Calculated properties

We ran DFT (r2SCAN) on ScCo₅ (Cmmm) and found that its cell volume is 155.6 Å³ and its number of atoms in the cell is 12. When TaAl₂B₆ (R3̄m) is calculated with DFT (PBEsol), the cell volume V (hexagonal axes, 27 atoms) is 234.9 Å³.